Computed values

orthorhombic YPdGa4 (Cmcm) was studied in r²SCAN, where its conventional cell volume equals 432.2 Å³, its number of atoms in the cell equals 24 and its volume per atom equals 18.01 Å³. Sc5Ru4In (P4/mmm) was studied in GGA-PBEsol, where its conventional cell volume (10 atoms) equals 170.8 Å³. cubic CaMgSc4O8 (F-43m) was studied in GGA-PBE, where its conventional cell volume (56 atoms) equals 721.8 Å³ and its volume per atom equals 12.89 Å³. orthorhombic NiInSn (Ima2) was studied in PET-OMat-S (machine-learned potential), where its conventional cell volume equals 228.2 Å³, its number of atoms in the cell equals 12 and its volume per atom equals 19.02 Å³. monoclinic BaMg9Au3 (C2/m) was studied in r²SCAN, where its conventional cell volume (26 atoms) equals 573.3 Å³ and its volume per atom equals 22.05 Å³. Within PBE+D4, orthorhombic Al2NP (Pmc21) is found to have a conventional cell volume (8 atoms) of 117.0 Å³ and a volume per atom of 14.62 Å³. hexagonal RbLa2TlSe4 (P-6m2) was studied in rSCAN, where its conventional cell volume equals 266.3 Å³ and its number of atoms in the cell equals 8. rhombohedral MgLa2TiO6 (R-3) was studied in SevenNet-l3i5 (machine-learned potential), where its conventional cell volume (hexagonal axes, Z = 3) equals 372.9 Å³.